Task: estimate the DFT (r2SCAN) result for tetragonal Rh$_2$Ti$_3$ (space group #123).
Answer: unit cell volume 151.4 Å³ and number of atoms in the cell 10

Task: estimate the MS1 result for rhombohedral AlScO$_3$ (space group #155).
Answer: unit cell volume (hexagonal axes) 307.2 Å³ and number of formula units Z 6

Task: estimate the DFT (r2SCAN) result for monoclinic Al$_5$Ni$_3$Ta$_3$Hf (space group #8).
Answer: unit cell volume (24 atoms) 348.5 Å³

Q: What does DFT (PBEsol) give for tetragonal Si$_3$C$_2$Ge (space group #119)?
A: The unit cell volume (12 atoms) is 157.4 Å³.

Q: What does DFT (PBEsol) give for tetragonal Sc$_4$AsTe$_4$ (space group #87)?
A: The unit cell volume is 462.1 Å³ and the number of formula units Z is 2.

Task: estimate the DFT (r2SCAN) result for rhombohedral Sc$_{15}$LuGe$_{16}$O$_{56}$ (space group #166).
Answer: unit cell volume (hexagonal axes) 2672 Å³ and number of formula units Z 3

Task: estimate the DFT (r2SCAN) result for RaAl(BO3)F2 (space group P-62c).
Answer: unit cell volume 204.6 Å³ and number of formula units Z 2

Task: estimate the DFT (r2SCAN) result for rhombohedral TcSc$_3$Ba$_4$O$_{12}$ (space group #166).
Answer: unit cell volume (hexagonal axes) 846.0 Å³, number of formula units Z 3 and volume per atom 14.10 Å³

Task: estimate the MACE-MPA-0 (machine-learned potential) result for Cu3Ni (space group Pm-3m).
Answer: unit cell volume (Z = 1) 46.87 Å³ and volume per atom 11.72 Å³

Task: estimate the SevenNet-0 (machine-learned potential) result for rhombohedral Bi.
Answer: unit cell volume (hexagonal axes, 6 atoms) 215.5 Å³

Q: What does r2SCAN+rVV10 give for tetragonal CuLaOTe (space group #129)?
A: The unit cell volume is 160.9 Å³ and the number of atoms in the cell is 8.

Task: estimate the PET-OMat-S (machine-learned potential) result for tetragonal PbBi$_2$Y (space group #123).
Answer: unit cell volume (Z = 1) 121.4 Å³

Task: estimate the DFT (r2SCAN) result for orthorhombic MnBi$_2$Sr$_2$O$_6$ (space group #44).
Answer: unit cell volume 352.0 Å³ and number of formula units Z 2

Q: What does DFT (PBEsol) give for monoclinic Nb$_2$TaSi$_3$Ge$_3$ (space group #5)?
A: The unit cell volume is 271.6 Å³ and the number of atoms in the cell is 18.

Q: What does r2SCAN+rVV10 give for Zn2AlPSe2 (space group Cmc21)?
A: The unit cell volume (Z = 4) is 521.5 Å³.

Q: What does PBE+U give for orthorhombic Mn$_4$MoBa$_5$O$_{15}$ (space group #65)?
A: The unit cell volume is 664.5 Å³ and the number of atoms in the cell is 50.

Task: estimate the DFT (r2SCAN) result for KCo2O4 (space group P21/m).
Answer: unit cell volume 170.0 Å³ and number of formula units Z 2

Task: estimate the MACE-MPA-0 (machine-learned potential) result for tetragonal Al$_3$Rh$_3$PtCo (space group #99).
Answer: unit cell volume (8 atoms) 107.7 Å³

Task: estimate the DFT (r2SCAN) result for tetragonal AlMg$_3$Ba$_4$ (space group #123).
Answer: unit cell volume 322.0 Å³, number of formula units Z 1 and volume per atom 40.25 Å³

Q: What does r2SCAN+U give for monoclinic MnCoKF$_7$ (space group #15)?
A: The unit cell volume is 585.6 Å³, the number of atoms in the cell is 40 and the volume per atom is 14.64 Å³.

Task: estimate the rSCAN result for Cu (space group Fm-3m).
Answer: unit cell volume (4 atoms) 45.82 Å³

Q: What does PET-OMat-S (machine-learned potential) give for B5N4Sb (space group Imm2)?
A: The unit cell volume is 160.7 Å³ and the number of formula units Z is 2.

Task: estimate the vdW-DF-cx result for monoclinic HfCl$_4$ (space group #13).
Answer: unit cell volume 268.9 Å³, number of formula units Z 2 and volume per atom 26.89 Å³

Task: estimate the DFT (r2SCAN) result for tetragonal Be$_4$Mg$_2$CN$_2$F$_2$ (space group #139).
Answer: unit cell volume (Z = 2) 195.4 Å³ and volume per atom 8.880 Å³